First-principles data

1. Rh₄Pd₄Zn₆Te in I4mm: r²SCAN enthalpy of formation -0.47 eV atom⁻¹
2. BaNiMo2O8 in R-3, at 300 K: r2SCAN+U Λ_median of heat-carrying phonons 7.5 nm, median group velocity vg of the heat carriers 2.1 km/s, median relaxation time of heat-carrying phonons 3.5 ps
3. Pt₂FeGe in Fmmm: r²SCAN EFG tensor eigenvalue Vzz for Fe 0.51 ×10²¹ V/m², EFG tensor eigenvalue Vzz for Ge -6.75 ×10²¹ V/m², germanium electric field gradient (EFG) asymmetry parameter 0.31, abs(CQ) for Ge 32.0 MHz, highest Ge NQR frequency 5.29 MHz
4. MgAg₇ in Fm3̄m: r²SCAN elastic stiffness constant C11 113 GPa, elastic stiffness constant C12 86.9 GPa, elastic stiffness constant C44 43.9 GPa
5. Ca₂MgMoO₆ in P2₁/c: r2SCAN + SOC electronic band gap at the r2SCAN+SOC level 2.93 eV
6. VNi6Sn in P4/mmm: r²SCAN lowest q = 0 optical phonon frequency ν_opt (minus sign if imaginary) 122.1 cm⁻¹
7. Cu₂InCrO₄ in P3̄m1, temperature: 600 K: r2SCAN+U Λ_median of heat-carrying phonons 79 nm, median group velocity vg of the heat carriers 3.3 km/s, median relaxation time of heat-carrying phonons 20 ps
8. Ba₂O(O₂) in C2/m: r²SCAN volume 18.6 Å³/atom